First-principles data

| Crystal | Space group | Case | Functional | Remark | Result |
|---|---|---|---|---|---|
| monoclinic HfO2 | P2_1/c, No. 14 | C_O-Sr_Hf pair | HSE06 | shallow levels aren't counted | lowest stable charge -4 e |
| C2H3N | Cmc21 | - | r²SCAN+rVV10 | - | electrons per atom (filled shells, C 2p) 2.8; band centre from the valence band top (filled shells, C 2p) -3.03 eV; electrons per atom (filled shells, H 1s) 0.6; band centre from the valence band top (filled shells, H 1s) -3.42 eV; electrons per atom (filled shells, N 2p) 3.6; band centre from the valence band top (filled shells, N 2p) -0.97 eV |
| Pt2RhGe | P4/mmm | - | r2SCAN | - | mean Bader basin volume (Pt) 16.3 Å³; mean Bader basin volume (Rh) 14.2 Å³; mean Bader basin volume (Ge) 11.9 Å³ |
| rhombohedral YMn3(BO3)4 | R3, No. 146 | absolute temperature 600 K | r²SCAN+U | - | frequency below which heat is carried (50%) 81 cm-1; frequency below which heat is carried (90%) 264 cm-1 |